MnInCr4Se8 (F-43m) was studied in r²SCAN, where its bulk modulus B_0 equals 69 GPa.

Ba3SrBi2S (Immm) was studied in r2SCAN+rVV10, where its bulk modulus B_0 equals 32 GPa.

Within r2SCAN+rVV10, In4Te2S (P2_12_12) is found to have a bulk modulus B_0 of 32 GPa.

Ba6Bi2PN (P2_1/c) was studied in r2SCAN+rVV10, where its bulk modulus B_0 equals 33 GPa.

InGeSb (Pmn2_1) was studied in r2SCAN+rVV10, where its bulk modulus B_0 equals 50 GPa.

Within r2SCAN+U, BaCeI4 (C2/c) is found to have a bulk modulus B_0 of 20 GPa.

Na2LaInSe4 (P2/m) (at the lattice parameters of Na2LaBiSe4) was studied in PET-MAD-S 1.6 (machine-learned potential), where its bulk modulus B_0 equals 31 GPa.

BaGeTeO6 (P-31c) was studied in r²SCAN, where its bulk modulus B_0 equals 106 GPa.

Within r²SCAN, Zr2BS (R-3m) is found to have a bulk modulus B_0 of 144 GPa.

Within r²SCAN, GdCuAl (P-62m) is found to have a bulk modulus B_0 of 85 GPa.

Within GGA-PBEsol, In2AsBi (I-42d) is found to have a bulk modulus B_0 of 44 GPa.

calcium silicofluoride (Fm-3m) was studied in r2SCAN+rVV10, where its bulk modulus B_0 equals 73 GPa.

Within r²SCAN, CrB-type YGe is found to have a bulk modulus B_0 of 85 GPa.

Within r²SCAN, Ba3Lu2YInO9 (R3) is found to have a bulk modulus B_0 of 118 GPa.

Within r2SCAN+U, K3Fe2O4 (Fdd2) is found to have a bulk modulus B_0 of 67 GPa.

Hf4C3N (Cmmm) was studied in GGA-PBEsol, where its bulk modulus B_0 equals 258 GPa.